Simulation summary

## BaMgAu [P-6m2]
r2SCAN results
lowest ω_opt(Γ) (< 0 if imaginary): 54.07 cm⁻¹

## ordered TaW0.8Mo0.2 [P4/mmm], +3% uniaxial strain along [110]
HSE06 results
volume per atom: 16.8 Å3/atom

## FeBe3 [Pm-3m]
OFR2 results
remark: the magnetic order is undecided
maximum atomic magnetic moment μ_max: 1.63 μB
magnetisation μ_0M: 0.57 T
unsigned degree of spin polarisation at E_F: 43 %

## ordered FeTe1.5Se0.5 [Pm]
r2SCAN results
elastic stiffness constant C11: 123 GPa
elastic stiffness constant C12: 29.5 GPa
elastic stiffness constant C13: 32.5 GPa
elastic stiffness constant C22: 66.7 GPa
elastic stiffness constant C23: 21.8 GPa
elastic stiffness constant C33: 102 GPa

## Ba2DyNbO6 [Fm-3m]
r2SCAN results
max. NQR freq. (O): 0.236 MHz

## BAs (100)/Y2Ge2O7 (001)
r2SCAN+rVV10 results
minimum interfacial distance: 1.30 Å

## Hf4Mo3 [C2/m]
PET-OMat-S (machine-learned potential) results
incompressibility: 139 GPa

## InAlBSb3 [Cm]
r2SCAN+D3(BJ)-ATM results
remark: doubtful: it includes the strain energy of another functional's geometry
enthalpy of formation: 0.09 eV/atom

## WSeS [P-3m1]
r2SCAN+SOC results
remark: The undoped crystal's own electrons and holes change the coefficient by 10 μV/K or more up to 10¹⁸ per cm³ at 900 K, and the second set's often at heavier doping and lower temperature too. Those values hang on the gap, and on giving electrons and holes the same relaxation time. r2SCAN usually makes a gap too narrow. HSE06 gives these bands a gap of 1.33 eV
n_i(600 K): 1e+16 cm⁻³
n_i(900 K): 4.4e+17 cm⁻³

## P21/m Pt6Si5(001) on P42/nmc ZrO2(101)
r2SCAN+rVV10 results
remark: this method failed a lab check: work of separation
work of separation per unit area: 1.83 J/m^2

## ZnGeAs2 (110) with a CdSnP2 (110) overlayer
r2SCAN+rVV10 with HSE06 band edges results
remark: not checked against measurements
valence-band offset (CdSnP2 minus ZnGeAs2): -0.41 eV
conduction-band offset (CdSnP2 minus ZnGeAs2): -0.24 eV

## Tl2TbDySe4 [P2/m]
r2SCAN+rVV10 results
remark: 4f levels left out
calculated energy band gap: 1.41 eV

## LaRuSiN [P4/nmm]
r2SCAN results
calculated density: 6.23 g/cm3
energy relative to the most stable decomposition products: 471 meV atom⁻¹
cohesive energy per atom: 5.67 eV/atom
density of states at the Fermi level: 0.37 per eV per atom

## Cu3Cr3Te8 [R-3m]
r2SCAN results
minimum Cu–Te interatomic distance: 2.55 Å
minimum Cr–Te interatomic distance: 2.71 Å

## Sr2PdAgAl4 [Amm2]
r2SCAN results
number of electrons in occupied 4d states per Pd atom: 9.4
palladium 4d band centre (filled states only, Fermi level at zero): -3.90 eV
number of electrons in occupied 4d states per Ag atom: 9.7
silver 4d band centre (filled states only, Fermi level at zero): -5.98 eV
number of electrons in occupied 3p states per Al atom: 2.5
aluminum 3p band centre (filled states only, Fermi level at zero): -2.55 eV

## BePb4SSe4 [I4/m]
PET-MAD-S 1.6 (machine-learned potential) results
remark: without LO-TO splitting
maximum zone-center phonon frequency (no LO-TO splitting): 264 cm⁻¹

## P4/mmm FePd(001) on P-4m2 InGaAs2(001) [zincblende (100)]
r2SCAN+rVV10 results
minimum interfacial distance: 2.39 Å
interfacial dipole energy: 0.912 eV

## SiS [Cmc21], at 300 K
r2SCAN+rVV10 results
lattice contribution to the thermal conductivity along a within one grain of size 100 nm: 15 W/(m·K)
lattice thermal conductivity κ_L of an individual 100 nm crystallite along the b axis: 0.65 W/(m·K)
c-axis lattice thermal conductivity of a single 100 nm grain: 13 W/(m·K)

## V2Pt3Zn [P4/mmm]
SevenNet-l3i5 (machine-learned potential) results
volume per atom: 14.4 Å3/atom

## Fe4CoMn3 [P4/mmm]
HSE06 results
remark: doubtful
enthalpy of formation: 0.12 eV/atom

## MgCd4ZnO6 [Pm]
PBEsol results
effective mass of electrons: 0.18 m₀

## SrCoN3 [C2/m], at 300 K
r2SCAN results
frequency ω at which the normalized cumulative κ_L of 100 nm grains reaches 50%: 49 cm⁻¹
frequency ω at which the normalized cumulative κ_L of 100 nm grains reaches 90%: 125 cm⁻¹

## CsSrP [P4/nmm]
r2SCAN+rVV10 results
B/G: 2.33
v_l: 3.06 km/s
shear-wave speed c_s: 1.60 km/s
average acoustic velocity: 1.79 km/s
characteristic Debye temperature Θ: 158 K
lower limit of lattice thermal conductivity: 0.31 W/(m·K)

## K2NaTiOF5 [I4mm]
HSE06+BSE results
E_B of the lowest-lying direct exciton: 4.016 eV
energy of the lowest optically active exciton: 4.733 eV